Calculated properties

PBEsol + SOC gives Ca$_6$Sn$_2$ON (Fm-3m) an intrinsic resistivity at 300 K of 43.0 μΩ-cm.

r2SCAN meta-GGA predicts that ThCr2Si2-type SrCo$_2$Si$_2$ has an intrinsic resistivity at 300 K of 15.0 μΩ-cm.